Computed values

crystal & symmetry & functional & enthalpy of formation [eV atom⁻¹] \\
\hline
Ta5WTe2 & Pmma & r2SCAN+rVV10 & -0.17 \\